Calculated properties

| Crystal | Space group | Method | Formation energy [eV per atom] |
|---|---|---|---|
| Cd₇S₅SeTe | R3m | GGA-PBEsol | -0.47 |
| AgGaTeI₂ | Cm | r2SCAN+rVV10 | -0.40 |